| crystal | symmetry | theory | calculated lowest direct band-gap energy E_dir [eV] |
|---|---|---|---|
| cubic NaLaRuH6 | F-43m | HSE06 hybrid DFT | 3.912 |